Simulation summary

r2SCAN run on Ga5 Hf1 O14 Y3 (P321, trigonal) finished: mh* (ab plane) = 44 mₑ, hole effective mass along [001] = 1.6 mₑ
r2SCAN+U shifted to the HSE06 gap run on Al2 Ni1 O4 (P4122, tetragonal) finished: absorption threshold for vertical transitions at α = 1 μm⁻¹ = 5.64 eV, calculated absorption onset energy minus bandgap = 0.08 eV, absorption threshold for vertical transitions at α = 10 μm⁻¹ = 5.86 eV, direct optical absorption coefficient α at λ = 589 nm = 0.00 per μm, limiting efficiency of a 0.5-micrometre-thick solar cell based on the direct absorption spectrum = 0.0 %
r2SCAN+rVV10 shifted to the HSE06 gap run on Cs2PdSb2 (Cmcm) finished: calculated absorption onset energy minus bandgap = 0.22 eV, absorption threshold for vertical transitions at α = 10 μm⁻¹ = 1.66 eV, direct optical absorption coefficient α at λ = 589 nm = 39 per μm, limiting efficiency of a 0.5-micrometre-thick solar cell based on the direct absorption spectrum = 26.0 %
r2SCAN+rVV10 run on ZrS3 on HfNBr finished: interlayer binding energy = 15.24 meV Å⁻², vdW gap width = 3.422 Å, interface dipole energy = 0.03 eV
r2SCAN run on Cu4 Ge4 Hf1 Sc2 (Immm, orthorhombic) finished: shortest Cu–Ge bond length = 2.38 Å, shortest Hf–Ge bond length = 2.80 Å, shortest Sc–Ge bond length = 2.88 Å
r2SCAN run on O1 P1 Sm1 Zn1 (R-3m, rhombohedral) finished: principal component of the electric field gradient at the oxygen site = -1.46 ×10²¹ V/m², ηQ(O) = 0.00, magnitude of the O quadrupole coupling constant = 0.906 MHz, max. NQR freq. (O) = 0.272 MHz
r2SCAN run on Ag1 Be2 F6 K1 (C2/c, monoclinic) finished: formation energy relative to the convex hull = 7 meV per atom, atomisation energy per atom = 4.63 eV atom⁻¹, ρ = 3.60 g cm⁻³
r2SCAN run on Ca2 Mn1 O3 (P-3m1, trigonal) finished: CBM effective mass = 0.67 mₑ